Simulation summary

Formula & Space group & System & Functional & Result \\
\hline
Mn$_{5}$CrO$_{12}$ & C2/m, no. 12 & at T = 300 K & r²SCAN+U+rVV10 & median velocity of phonons carrying heat along the best-conducting direction 4.5 km s⁻¹; τ$_{median}$ of heat carriers along the axis of largest κ 10 ps \\
RuO(PO$_{4}$) & C2/c, no. 15 & at T = 300 K & r2SCAN & median velocity of phonons carrying heat along the best-conducting direction 3.5 km s⁻¹; τ$_{median}$ of heat carriers along the axis of largest κ 7.3 ps \\
BaMoSbO$_{6}$ & P312, no. 149 & at T = 600 K & r²SCAN+U & v$_{median}$ of heat carriers along the axis of smallest κ 1.7 km s⁻¹; median lifetime of phonons carrying heat along the worst-conducting direction 4.3 ps \\